DFT results

AcTlTeO6 [P-31c, trigonal]
functional: r2SCAN shifted to the HSE06 gap
direct absorption onset at α = 1 μm⁻¹: 4.34 eV
theoretical absorption onset relative to the band gap: 0.86 eV
direct absorption onset at α = 10 μm⁻¹: 4.79 eV
absorption coefficient at 589 nm from direct transitions: 0.00 per μm
η_max of an ideal 0.5 μm thick solar cell (direct transitions only): 0.1 %

ZnGa2STe2Se [P1], -1.6% biaxial strain in the (100) plane
functional: GGA-PBEsol
remark: doubtful
mean electronic dielectric constant ε_∞: 9.326
zero-frequency electronic refractive index (directional average): 3.054